DFT results

compound	space group	expt.	theory	vibrational entropy at 50 K [J/(mol K)]	vibrational entropy at 100 K [J/(mol K)]	vibrational entropy at 200 K [J/(mol K)]	vibrational entropy at 298 K [J/(mol K)]	vibrational entropy at 600 K [J/(mol K)]	vibrational entropy at 1000 K [J/(mol K)]
alpha-MgCl2	R-3m	standard entropy 89.6 J/(mol K) (rhombohedral, 298 K)	r²SCAN+rVV10	6.6	24.9	60.6	86.7	136.5	174.0